Computed values

formula  symmetry  system  method  result
K₂Mg₂SbAs  P4mm, No. 99  -  r2SCAN+rVV10  number of electrons in occupied 3p states per K atom 6.0; VBM-referenced center of mass of the occupied K 3p partial DOS -14.53 eV; number of electrons in occupied 5s states per Sb atom 1.8; VBM-referenced center of mass of the occupied Sb 5s partial DOS -8.43 eV; number of electrons in occupied 5p states per Sb atom 4.9; VBM-referenced center of mass of the occupied Sb 5p partial DOS -1.41 eV
MnHfF6  R-3  at 300 K  r2SCAN+U  Λ_median of heat-carrying phonons 4.4 nm; median group velocity of heat-carrying phonons 2.1 km s⁻¹; median lifetime of heat-carrying phonons 1.9 ps
stannite Cu2CdSiTe4  I-42m  (110) surface, ending in CdSiTe2 over Te  r2SCAN+rVV10  work function Φ 4.92 eV
MgNiCm2O6  R-3  -  r2SCAN+U shifted to the HSE06 gap  optical absorption edge at 1 μm⁻¹ (direct transitions only) 2.98 eV; computed energy difference ΔE (absorption onset minus band gap) 0.23 eV; optical absorption edge at 10 μm⁻¹ (direct transitions only) 3.09 eV; linear absorption coefficient (direct transitions, 589 nm) 0.00 per μm; limiting efficiency of a 0.5-micrometre-thick solar cell based on the direct absorption spectrum 4.4 %
BaFe₃PtSb₁₂  R-3, No. 148  temperature: 300, grain: 50  DFT-HSE06  phonon thermal conductivity in the direction of highest conductivity at 300 K from HSE06 Boltzmann transport calculations 8.38 W/(m·K); isotropic average of κ_l at 300 K in the absence of isotopic disorder (HSE06 Boltzmann transport calculation) 8.34 W/(m·K); 4-phonon scattering normalised by total scattering for heat-transporting modes at 300 K (phonon Boltzmann equation, HSE06 hybrid DFT) 3.6 %; cutoff MFP giving half of the total lattice thermal conductivity at 300 K by the BTE with the HSE06 hybrid functional 115.3 nm; lattice contribution to the a-axis thermal conductivity at 300 K (HSE06 + BTE) 8.21 W/(m·K); bb component of the lattice thermal conductivity tensor at 300 K (BTE with HSE06 force constants) 8.21 W/(m·K)
BiSbTe₂S  R3m, No. 160  -  r2SCAN+rVV10 and r2SCAN  position of the strongest infrared absorption band 77 cm^-1; integrated molar absorption coefficient of the strongest IR band 2911 km/mol; total intensity of the IR-active modes 4599 km/mol; highest longitudinal-optic (LO) polar mode frequency 229 cm^-1
Rb2AgSrI5  Cmc21  -  r2SCAN+rVV10  minimum silver–iodine bond distance d_min 2.78 Å; minimum strontium–iodine bond distance d_min 3.23 Å; minimum rubidium–iodine bond distance d_min 3.58 Å
Sr6YRh(BO3)6  R-3  -  DFT-r2SCAN  mean Sr on-site force constant 116 N/m; mean Y on-site force constant 236 N/m; mean Rh on-site force constant 496 N/m; mean B on-site force constant 615 N/m; mean O on-site force constant 307 N/m